Simulation summary

Q: What does DFT-PBEsol give for scandium on the titanium site in Ti-Pt-Cu compound TiPtCu$_4$ in F$\bar{4}$3m (1 in 4)?
A: The substitutional energy is -0.71 eV.

Task: estimate the PET-OMat-S (machine-learned potential) result for nickel on the silver site in Au-Ag-In compound AuAg$_2$In in I4/mmm (1 in 18).
Answer: substitutional energy 0.43 eV

Q: What does DFT-r2SCAN give for carbon on the nitrogen site (next to 2 Ga and 2 In) in ordered In$_{0.25}$Ga$_{0.75}$N in Pmm2 (1 in 16)?
A: The substitutional energy is 3.17 eV.

Task: estimate the r2SCAN+D3(BJ)-ATM result for Cl substituting for O (next to 2 Ru) in Ba3ZrRu2O9 in P63/mmc (1 in 18).
Answer: substitutional energy 1.84 eV

Q: What does SCAN+rVV10 give for lithium on the tungsten site in tungstia in P$\bar{4}$2$_1$m (1 in 8) (remark: doubtful: it includes the strain energy of another functional's geometry)?
A: The substitutional energy is 8.70 eV.

Q: What does MACE-MPA-0 (machine-learned potential) give for germanium on the arsenic site (site 4 of 4) in ordered Ga$_{0.6}$Al$_{0.4}$P$_{0.2}$As$_{0.8}$ in P1 (1 in 12)?
A: The substitutional energy is 0.97 eV.

Q: What does r2SCAN+SOC give for phosphorus on the carbon site (next to 6 Ta) in zirconium tantalum molybdenum carbide (Zr$_2$Ta$_2$MoC$_5$) in Cm (1 in 15) (remark: doubtful: it includes the strain energy of another functional's geometry)?
A: The substitutional energy is 1.25 eV.

Q: What does r2SCAN+D3(BJ) give for Se substituting for O (3-fold site) in HfNb3O6 in R-3 (1 in 24)?
A: The substitutional energy is 4.65 eV.